DFT results

Formula, Symmetry, Functional, Result
Nb2N, "I41/amd, No. 141", DFT (PBEsol), conventional cell volume 156.8 Å³; number of formula units Z 4
Y2CoRuAl, Imm2, r2SCAN meta-GGA, conventional cell volume 195.1 Å³; number of atoms in the cell 10
Lu5ScTaO12, P1, DFT (PBEsol), conventional cell volume (19 atoms) 235.0 Å³; volume per atom 12.37 Å³
BeMgO2, "I-42d, No. 122", HSE06 hybrid DFT, conventional cell volume (Z = 4) 144.0 Å³
Au8In, "I4/mmm, No. 139", DFT (PBEsol), conventional cell volume 313.1 Å³; number of formula units Z 2
Pd6IrPt, "P4/mmm, No. 123", DFT (PBEsol), conventional cell volume 115.8 Å³; number of atoms in the cell 8
LaCdSi, "I41md, No. 109", r2SCAN meta-GGA, conventional cell volume 302.9 Å³; number of formula units Z 4; volume per atom 25.24 Å³
Zn2GaNO2, "Cmc21, No. 36", HSE06 hybrid DFT, conventional cell volume (24 atoms) 283.0 Å³
SnPtS4, "C2/m, No. 12", vdW-DF2, conventional cell volume (12 atoms) 285.4 Å³
CaZrSiGeO7, "P1, No. 1", HSE06 hybrid DFT, conventional cell volume (11 atoms) 142.8 Å³; volume per atom 12.98 Å³
ScB4P5, "I-4, No. 82", PET-MAD-S 1.6+D3(BJ) (machine-learned potential), conventional cell volume (Z = 2) 275.6 Å³
Ti4PdPt3, "Fmm2, No. 42", PET-OMAD-S (machine-learned potential), conventional cell volume 481.8 Å³; number of formula units Z 4
GaBAs2, "R3m, No. 160", vdW-DF3-opt2, conventional cell volume (hexagonal axes) 440.6 Å³; number of atoms in the cell 24
Tl3Ag5Se4, "Pm, No. 6", DFT (PBE), conventional cell volume 309.1 Å³; number of formula units Z 1; volume per atom 25.76 Å³
VPt2Al3, "P-3m1, No. 164", r2SCAN meta-GGA, conventional cell volume 645.1 Å³; number of formula units Z 7
ordered Ga0.4Al0.6P0.4Sb0.6, "R3m, No. 160", r²SCAN+SOC, "conventional cell volume (hexagonal axes, 30 atoms) 763.4 Å³"
Cs5NiO2(O2)2, P-1, r²SCAN+U, conventional cell volume 586.8 Å³; number of formula units Z 2
CaYCu2Ga4, Amm2, PET-OMat-S (machine-learned potential), conventional cell volume 292.2 Å³; number of formula units Z 2; volume per atom 18.26 Å³
SrMg2SnSi, I4mm, PET-OMAD-S (machine-learned potential), conventional cell volume (10 atoms) 246.1 Å³
cerussite (PbCO3), -, r²SCAN+D4, conventional cell volume 266.6 Å³; number of atoms in the cell 20
Cu3Au-type TiPt3, -, r2SCAN meta-GGA, conventional cell volume 60.28 Å³; number of formula units Z 1
ZrTiAg, "I4mm, No. 107", r2SCAN meta-GGA, conventional cell volume (Z = 2) 114.9 Å³
InZr2N3, C2/m, HISS, conventional cell volume (Z = 2) 144.2 Å³
TiPdAu2, "Pmmn, No. 59", r2SCAN meta-GGA, conventional cell volume (Z = 2) 128.9 Å³; volume per atom 16.11 Å³